O12 Sn1 V4 [No. 15] by PBEsol → conventional cell volume 818.7 Å³, number of formula units Z 4
Mg1 Pd1 Zn2 [No. 139] by optB86b-vdW → unit-cell volume (8 atoms) 119.3 Å³, volume per atom 14.91 Å³
cubic perovskite CdTiO3 [Pm-3m] by r2SCAN → unit cell volume (Z = 1) 57.11 Å³
C10H12N2O4 [No. 2] by HSE06+D3 → volume of the conventional unit cell 243.9 Å³, number of atoms in the cell 28, volume per atom 8.711 Å³
TaNb2Mo3 [Pmma] by r2SCAN → unit cell volume (Z = 2) 200.1 Å³
delta-titanium hydride [No. 225] by r2SCAN → cell volume V (12 atoms) 85.73 Å³
TaMn2 Laves phase by revPBE → unit cell volume (12 atoms) 161.4 Å³
Hf1 Zn3 [No. 225] by LDA → volume of the conventional unit cell 229.0 Å³, number of atoms in the cell 16
Co1 Ni1 Pd1 [No. 107] by EAM (force field) → volume of the unit cell 74.83 Å³, number of formula units Z 2
Mg1 Se1 Te2 Zn2 [No. 156] by HSE06 → unit cell volume 169.9 Å³, number of formula units Z 1, volume per atom 28.32 Å³
In3P2As [Imm2] by GFN1-xTB (tight binding) → unit cell volume (12 atoms) 324.2 Å³
iron [No. 225] by r2SCAN (remark: doubtful) → conventional cell volume (4 atoms) 40.40 Å³